Simulation summary

[r2SCAN meta-GGA] LaSnOS2 [P4/nmm]: formation energy from the elements = -1.91 eV per atom
[HSE06 hybrid DFT] Mn2Ge [P6_3/mmc], (0001) biaxial strain, ε = -1% (remark: doubtful): mean atomic volume = 16.3 Å3/atom
[r2SCAN meta-GGA] GdZnGa [P63/mmc], (0001) surface, ending in ZnGa over Gd and, on the other side, ending in Gd over ZnGa: surface energy γ̄ (mean of top and bottom surfaces) = 1.20 J m-2, mean direction-averaged surface stress (tensile positive) = 0.5 N/m
[r2SCAN meta-GGA] TiMn2P12 [C2/c]: DOS at the Fermi level = 0.12 per eV per atom